Calculated properties

- ScPt2Zn [P4/mmm]: vdW-DF-cx volume of the conventional unit cell 62.93 Å³, number of atoms in the cell 4
- Hf2MgC [Cmcm]: PBEsol volume of the conventional unit cell 276.2 Å³, number of formula units Z 4
- In2AlGa2As5 [P1]: PBEsol volume of the conventional unit cell 247.7 Å³, number of formula units Z 1
- Lu2BiGaS6 [P21/m]: r2SCAN+rVV10 volume of the conventional unit cell (20 atoms) 482.6 Å³
- In4PAs2Sb [Pmm2]: MACE-MPA-0 (machine-learned potential) volume of the conventional unit cell 242.2 Å³, number of atoms in the cell 8
- orthorhombic Mg3B2Se6 [#58]: MACE-MPA-0 (machine-learned potential) volume of the conventional unit cell (Z = 2) 484.7 Å³
- orthorhombic strontium zirconium trioxide (SrZrO3) [#74]: HSE06 volume of the conventional unit cell 276.6 Å³, number of atoms in the cell 20
- tetragonal MgCoB [#129]: r2SCAN volume of the conventional unit cell 69.24 Å³, number of atoms in the cell 6